Calculated properties

With TPSS, we obtain for BaBiBrCa (No. 166) (remark: doubtful: it includes the strain energy of another functional's geometry) a formation energy of -1.5 eV/atom. With LDA, we obtain for ordered HgS₀.₄Se₀.₂Te₀.₄ (No. 12) (remark: doubtful: it includes the strain energy of another functional's geometry) a formation energy of -0.1 eV/atom. Calculations on VSnO4 (P-421m) (2 + 2 superlattice) with AM05 (remark: doubtful: it includes the strain energy of another functional's geometry) yield a formation energy of -1.9 eV/atom. Calculations on SrIn2F8 (C2/m) with r2SCAN yield a formation energy of -3.2 eV/atom.